DFT results

crystal & system & theory & remark & result \\
\hline
amorphous HfAl2O5 & P on O's site & HSE & this method missed its lab check; a learned potential made the glass & SD of vertical charge transition level from E$_{VBM}$ across defect sites (q: 0 → +1) 0.42 eV; SD of vertical charge transition level from E$_{VBM}$ across defect sites (q: 0 → -1) 0.30 eV; SD of vertical charge transition level from E$_{VBM}$ across defect sites (q: -1 → 0) 0.24 eV \\
amorphous HfO2 & Sr on Hf's site & HSE & this method missed its lab check; a learned potential made the glass & SD of vertical charge transition level from E$_{VBM}$ across defect sites (q: -1 → -2) 0.28 eV \\